First-principles data

Within DFT-r2SCAN, CoHoSi₂ (Cmcm, #63) is found to have a mean Bader atomic volume of holmium of 15.3 Å^3, a mean Bader atomic volume of cobalt of 14.7 Å^3 and a mean Bader atomic volume of silicon of 16.7 Å^3.
Within r2SCAN+U, Ba₂BiCoO₅ (Cmc2₁, #36) is found to have a mean Bader atomic volume of barium of 23.9 Å^3, a mean Bader atomic volume of bismuth of 19.9 Å^3, a mean Bader atomic volume of cobalt of 10.9 Å^3 and a mean Bader atomic volume of oxygen of 15.6 Å^3.
C₈H₂₃Cl₂N₃V (Cc, #9) was studied in r2SCAN+rVV10, where its mean Bader atomic volume of nitrogen equals 12.4 Å^3, its mean Bader atomic volume of hydrogen equals 6.8 Å^3, its mean Bader atomic volume of vanadium equals 9.2 Å^3, its mean Bader atomic volume of carbon equals 8.9 Å^3 and its mean Bader atomic volume of chlorine equals 33.3 Å^3.
AlCaSr (Cmcm, #63) was studied in DFT-r2SCAN, where its mean Bader atomic volume of strontium equals 50.1 Å^3, its mean Bader atomic volume of calcium equals 21.7 Å^3 and its mean Bader atomic volume of aluminum equals 42.7 Å^3.